First-principles data

Nd2Ag2InSn (P3m1, no. 156) / r2SCAN+rVV10 / theoretical density: 8.12 g/cm^3 / ΔE vs. competing phases: 28 meV/atom / D(E_F): 0.71 per eV per atom
FePdSnGeS4 (Pc, no. 7) / r2SCAN+rVV10 / theoretical density: 5.62 g/cm^3 / ΔE vs. competing phases: 64 meV/atom / E_coh per atom: 4.12 eV per atom
Tl2TaO4 (I4/mmm, no. 139) / r2SCAN meta-GGA / theoretical density: 10.03 g/cm^3 / ΔE vs. competing phases: 165 meV/atom / E_coh per atom: 5.18 eV per atom / D(E_F): 0.41 per eV per atom
MgMnPt4Al2 (R-3m, no. 166) / r2SCAN meta-GGA (remark: elastically unstable) / theoretical density: 12.9 g/cm^3
Ta2MoSi6 (C222, no. 21) / r2SCAN meta-GGA / theoretical density: 8.212 g/cm^3 / mean NN distance: 2.550 Å / lattice parameter along the a axis: 4.706 Å / b-axis lattice constant: 8.245 Å / unit-cell edge length c: 6.528 Å / mean Ta-site bond distance (CN = 10): 2.679 Å
non-crystalline Ni0.61Au0.22P0.17 / r2SCAN meta-GGA (remark: a learned potential made the glass; the alloy has partly unmixed) / mass per unit volume: 11.1 g/cm^3
Fe3Ge2 (P-6m2, no. 187) / r2SCAN meta-GGA / theoretical density: 7.55 g/cm^3
Ni3SiH (Pm-3m, no. 221) / r2SCAN meta-GGA / theoretical density: 7.72 g/cm^3 / ΔE vs. competing phases: 46 meV/atom / E_coh per atom: 4.50 eV per atom / D(E_F): 0.72 per eV per atom